Computed values

Task: estimate the r²SCAN result for CsCl-type PdAl.
Answer: conventional cell volume (Z = 1) 28.44 Å³